hybrid DFT (HSE06) predicts that ZnHgSe2 in P3m1 has a unit-cell volume of 210.1 Å³ and a number of formula units Z of 2.

DFT (r2SCAN) gives LiCl·H<sub>2</sub>O in P2/c a unit-cell volume of 222.4 Å³, a number of atoms in the cell of 20 and a volume per atom of 11.12 Å³.

hybrid DFT (HSE06) predicts that ZnGa<sub>2</sub> in Fm-3m has a unit-cell volume (Z = 4) of 224.0 Å³.

DFT (r2SCAN) predicts that U<sub>6</sub>Co in I4/mcm has a unit-cell volume (28 atoms) of 539.0 Å³.